Computed values

Task: estimate the r²SCAN result for monoclinic Ni₄AuN (C2/c, no. 15).
Answer: lightness (L*) 78, CIE a* 0.00, b* coordinate in CIELAB colour space 5 and C* value in CIELAB color space 5